First-principles data

Task: estimate the r2SCAN result for Na2PdO3 (sodium palladium oxide) in C2/m.
Answer: mean atoms-in-molecules (AIM) basin volume for Na 7.5 Å^3, mean atoms-in-molecules (AIM) basin volume for Pd 11.4 Å^3 and mean atoms-in-molecules (AIM) basin volume for O 13.2 Å^3